With r2SCAN+rVV10, we obtain for cubic rubidium selenide (calculated at 300 K) a median free path of the heat carriers of 21 nm, a median group velocity vg of the heat carriers of 1.5 km s⁻¹ and a thermal-conductivity-weighted median phonon lifetime of 12 ps. Calculations on SrCu2GaAl in P4/nmm with r²SCAN yield a volume of 19.1 Å3/atom. With r2SCAN+rVV10 shifted to the HSE06 gap, we obtain for C13H14O5 in P21 a n(0) of 1.66, a high-frequency dielectric constant ε∞ of 2.77, a n at 589 nm of 1.69, a zero-frequency electronic birefringence Δn(0) of 0.045, a birefringence Δn at 589 nm of 0.052 and an Abbe number Vd of 42. Calculations on F4InKTl2 in No. 6 with PBEsol+D3 yield a volume of 19.5 Å3/atom. With r²SCAN, we obtain for the (110) facet of CCo3Sc in No. 221 (outermost layer a half layer of Co, subsurface ScCoC) a workfunction of 4.13 eV. Calculations on copper aluminate in No. 227 with vdW-DF3-opt2 yield a spin contribution to the Cu magnetic moment of 0.61 μ_B. Calculations on Cs3I2ORb in No. 71 (biaxially strained by +1% in the (001) plane) with r²SCAN yield a theoretical energy band gap of 1.26 eV. Calculations on Cd4PbS3Te2 in No. 8 with r²SCAN yield an effective mass of electrons of 0.47 m0.